At the PBEsol level, tantalum diarsenide (#129) shows a unit cell volume of 103.8 Å³, a number of formula units Z of 2 and a volume per atom of 17.30 Å³.
At the r²SCAN level, InGa5As6 (#146) shows a unit cell volume (hexagonal axes, Z = 3) of 850.8 Å³.
At the HSE06 level, Ba4CaSe5 (R-3m) shows a unit cell volume (hexagonal axes) of 1030 Å³ and a number of formula units Z of 3.
According to PBE+D3(BJ), Sn3Ge3Si2 (#25) has a unit cell volume of 214.9 Å³ and a number of formula units Z of 1.
At the r²SCAN level, Ca8Mn3N8 (C2/m) shows a unit cell volume (Z = 2) of 611.4 Å³.
According to PBEsol, MgTaRu2 (#225) has a unit cell volume of 237.7 Å³ and a number of atoms in the cell of 16.
At the r2SCANh level, RbHf6(CN2)2F21 (Cm) shows a unit cell volume of 2127 Å³, a number of formula units Z of 4 and a volume per atom of 15.64 Å³.
According to r²SCAN, K6O(PO4)Cl (#216) has a unit cell volume of 1154 Å³ and a number of formula units Z of 4.
According to PET-OMAD-S (machine-learned potential), Sc2Tl2SSe3 (P3m1) has a unit cell volume of 193.3 Å³ and a number of formula units Z of 1.
At the GFN1-xTB (tight binding) level, InB3N4 (#38) (remark: doubtful: it relaxed to a cell whose proportions differ from the given one's by over 8%) shows a unit cell volume of 190.8 Å³ and a number of formula units Z of 2.
According to HSE06, NaCuHfSe3 (#63) has a unit cell volume (24 atoms) of 530.9 Å³.
At the PBEsol level, InGa6P7 (#160) shows a unit cell volume (hexagonal axes, Z = 3) of 874.9 Å³.
At the N12 level, ordered Sn0.3Ge0.3Si0.4 (#160) shows a unit cell volume (hexagonal axes, 30 atoms) of 736.1 Å³.
At the HSE06 level, Ba3PtPd8 (#166) shows a unit cell volume (hexagonal axes) of 735.5 Å³, a number of formula units Z of 3 and a volume per atom of 20.43 Å³.
According to HSE06, ScPtGa (#187) has a unit cell volume of 52.17 Å³ and a number of formula units Z of 1.
At the HSE06 level, B19 TiPd (#51) shows a unit cell volume (4 atoms) of 61.45 Å³.